First-principles data

In5P4As (space group R3m); LDA; conventional cell volume (hexagonal axes): 759.5 Å³; number of formula units Z: 3
tin nitride (space group I-43d); revPBE+D3(BJ); conventional cell volume: 402.8 Å³; number of atoms in the cell: 28
TlNa4I5 (space group Immm); HSE06; conventional cell volume (20 atoms): 732.4 Å³; volume per atom: 36.62 Å³
InTl2RbCl4 (space group P2/m); r2SCAN+rVV10; conventional cell volume (Z = 1): 261.7 Å³
BaCsP (space group P4/nmm); PET-OMat-S+D3(BJ) (machine-learned potential); conventional cell volume (6 atoms): 255.6 Å³; volume per atom: 42.60 Å³
AuCa2Sr (space group Pnma); r2SCAN; conventional cell volume: 571.3 Å³; number of formula units Z: 4
Ba3Mg6Pt3Ag2Au (space group Fmm2); PBEsol; conventional cell volume: 1417 Å³; number of formula units Z: 4
Ru3W (space group Pmma); r2SCAN; conventional cell volume (8 atoms): 112.8 Å³
yttrium dicarbide (space group P6/mmm); PET-OMat-S (machine-learned potential); conventional cell volume: 30.38 Å³; number of formula units Z: 1; volume per atom: 10.13 Å³
K7AsS2 (space group Imma); HSE06+D3; conventional cell volume (Z = 4): 1293 Å³
InTlCl2 (space group P-1); r2SCAN+rVV10; conventional cell volume: 227.1 Å³; number of atoms in the cell: 8
Cr2Cd3O6 (space group C2/m); r2SCAN+U; conventional cell volume: 272.4 Å³; number of atoms in the cell: 22; volume per atom: 12.38 Å³
Be3Pt3Ni2 (space group P4/mmm); PBE; conventional cell volume: 90.72 Å³; number of atoms in the cell: 8
ordered Hf0.25Zr0.25Ti0.5Ge0.5Si1.5 (space group C2); PET-OMat-S (machine-learned potential); conventional cell volume (24 atoms): 380.8 Å³
Nb2CaBaO6 (space group P4mm); MACE-MPA-0 (machine-learned potential); conventional cell volume: 138.5 Å³; number of formula units Z: 1
Zn2Be (space group I4/mmm); r2SCAN; conventional cell volume: 73.29 Å³; number of atoms in the cell: 6; volume per atom: 12.22 Å³
AlSc2Si2 (space group Immm); PBEsol; conventional cell volume (10 atoms): 171.7 Å³
Nb5Sb (space group Cmmm); optB88-vdW; conventional cell volume (12 atoms): 226.8 Å³
CsRbH4N2 (space group Pm); PBEsol; conventional cell volume: 128.3 Å³; number of formula units Z: 1
K2Al2Si3O10 (space group Fdd2); r2SCAN; conventional cell volume: 2074 Å³; number of atoms in the cell: 136
Cu3AsS4 (space group I-42m); HSEsol; conventional cell volume: 283.8 Å³; number of formula units Z: 2
SnCdSe2 (space group P4/mmm); SCAN+rVV10; conventional cell volume (4 atoms): 98.82 Å³
CuNi2Ru (space group P-6m2); r2SCAN+rVV10; conventional cell volume: 46.09 Å³; number of formula units Z: 1; volume per atom: 11.52 Å³
GaErO3 (space group Pnma); PBE; conventional cell volume: 223.0 Å³; number of formula units Z: 4; volume per atom: 11.15 Å³